DFT results

Compound	Symmetry	Theory	Result	observed
Sb₂SiTe₄	R-3m, No. 166	r2SCAN+rVV10 shifted to the HSE06 gap	refractive index in the long-wavelength limit 6.94; high-frequency dielectric constant 48.2; index of refraction at 589 nm 3.91; birefringence in the long-wavelength limit 0.700; birefringence at 589 nm 0.445; energy at which direct absorption first reaches 1 per micrometre 0.49 eV	-
NaBi₃O₄Cl₂	Amm2, No. 38	r2SCAN shifted to the HSE06 gap with spin–orbit coupling	refractive index in the long-wavelength limit 2.19; high-frequency dielectric constant 4.79; index of refraction at 589 nm 2.28; birefringence in the long-wavelength limit 0.159; birefringence at 589 nm 0.183; Abbe number (ν_d) 17	-
ZrS₂	I4/m, No. 87	r2SCAN+rVV10 shifted to the HSE06 gap	refractive index in the long-wavelength limit 2.71; high-frequency dielectric constant 7.35; index of refraction at 589 nm 3.26; birefringence in the long-wavelength limit 0.225; birefringence at 589 nm 0.329; energy at which direct absorption first reaches 1 per micrometre 2.09 eV	ZrS2 (P-3m1): refractive index 3.14 (in the basal plane), electronic permittivity 9.23 (in the basal plane, infrared reflectivity)
C₂₈H₂₀N₂O₄	P-1, No. 2	r2SCAN+rVV10 shifted to the HSE06 gap	refractive index in the long-wavelength limit 1.88; high-frequency dielectric constant 3.52; index of refraction at 589 nm 1.99; birefringence in the long-wavelength limit 0.364; birefringence at 589 nm 0.539; Abbe number (ν_d) 7.9	-
GdSeCl	Pmmn, No. 59	r2SCAN+rVV10 shifted to the HSE06 gap	refractive index in the long-wavelength limit 2.20; high-frequency dielectric constant 4.85; index of refraction at 589 nm 2.32; birefringence in the long-wavelength limit 0.248; birefringence at 589 nm 0.328; Abbe number (ν_d) 13	-
SrCaV₂O₆	Pmc2₁, No. 26	r2SCAN+U shifted to the HSE06 gap	refractive index in the long-wavelength limit 2.52; high-frequency dielectric constant 6.37; index of refraction at 589 nm 2.78; birefringence in the long-wavelength limit 0.262; birefringence at 589 nm 0.472; energy at which direct absorption first reaches 1 per micrometre 1.79 eV	-
SrLaCrSnO₆	Pc, No. 7	r2SCAN+U shifted to the HSE06 gap	refractive index in the long-wavelength limit 2.03; high-frequency dielectric constant 4.11; index of refraction at 589 nm 2.07; birefringence in the long-wavelength limit 0.015; birefringence at 589 nm 0.016; Abbe number (ν_d) 37	-
RbMnICl6	Cm	r2SCAN+U+rVV10 shifted to the HSE06 gap	refractive index in the long-wavelength limit 2.36; high-frequency dielectric constant 5.55; index of refraction at 589 nm 2.72; birefringence in the long-wavelength limit 0.575; birefringence at 589 nm 0.306; energy at which direct absorption first reaches 1 per micrometre 1.25 eV	-